Simulation summary

Li2PaBr6 (space group P-31c) by r2SCAN+rVV10 → electron band mass 21.00 mₑ